compound  space group  system  method  remark  result
ZnWO4  C2/c, no. 15  at 300 K  r²SCAN+rVV10  -  median free path ℓ of the phonons that carry heat 28 nm; κ-weighted median phonon speed 2.4 km/s; κ-weighted median phonon relaxation time 11 ps
ilmenite-type LiNbO3  -  at 300 K  DFT-r2SCAN  -  percentage ratio of third-order to harmonic forces under classical thermal sampling 15; four-phonon scattering as a percentage of all scattering of heat-carrying phonons 16; off-diagonal contribution to lattice thermal conductivity in percent 19
ordered Hf0.5Zr0.5O2  Pc, no. 7  Ti-Al pair (Ti_Hf–Al_Hf), an ordered alloy  DFT-HSE06  Al_Hf–Ti_Hf(+1) can rearrange into a lower defect; Al_Hf–Ti_Hf can rearrange into a lower defect; the host may rearrange around Al_Hf–Ti_Hf(+1)  (+/0) defect level above the top of the valence band 0.63 eV; (+/0) defect level below the bottom of the conduction band 4.96 eV
Sc4ZnS2  Cmcm  (131) surface  DFT-r2SCAN  -  surface energy per unit area 1.1 J m⁻²
CaSF  I4/mmm, no. 139  -  DFT-r2SCAN  -  atomic volume 18 Å^3/atom
chalcopyrite CuInS2  I-42d, no. 122  Cu-on-In antisite defect (Cu_In), in the growth that favours it most  r²SCAN with HSE06 band edges  -  E_form at the VBM (q = -2) 2.25 eV
K3NaNp2Se6  C2/m  -  r²SCAN+rVV10  -  principal component of the electric field gradient at the sodium site 0.29 ×10²¹ V/m²; Na quadrupolar asymmetry parameter η_Q 0.28; magnitude of the Na quadrupole coupling constant 0.717 MHz; highest zero-field quadrupole resonance frequency of the Na nuclei 0.363 MHz
HfNb5  Cmmm, no. 65  -  DFT-r2SCAN  -  density of states at the Fermi level with spin-orbit coupling 1.35 per eV per atom; atomisation energy per atom including spin-orbit effects 6.26 eV atom⁻¹
YFeSi  P4/nmm, no. 129  -  vdW-DF-cx  -  E_form -0.7 eV atom⁻¹
glassy GeO2  -  substitutional Sb on the Ge site (Sb_Ge), mean over sites  DFT-HSE06  this method failed its lab check; a learned potential made the glass  (+/0) defect level above the top of the valence band 3.26 eV; (+/0) defect level below the bottom of the conduction band 1.96 eV; (0/−) defect level above the top of the valence band 3.16 eV; (0/−) defect level below the bottom of the conduction band 2.07 eV; (+/−) defect level above the top of the valence band 3.21 eV; (+/−) defect level below the bottom of the conduction band 2.01 eV
CsSeO4  P-1, no. 2  -  DFT-HSE06  -  Debye temperature (elastic) 150.4 K
C18H32N8O2  P-1, no. 2  -  r²SCAN+rVV10  -  m_e* 31.00 m0